Simulation summary

According to PBEsol+DMFT, ScRhPtSn in I-4m2 has a Sommerfeld constant of 3.060 mJ/(mol K²).